First-principles data

formula & symmetry & method & remark & result \\
\hline
GdY3O4F4 & Cm & DFT-PBEsol & another spin order may be lower & magnetic moment per formula unit 7.00 μB \\
orthorhombic Ni$_4$GeSi & Pmn2$_1$, #31 & revTPSS & - & net magnetic moment 0.00 μB/formula unit \\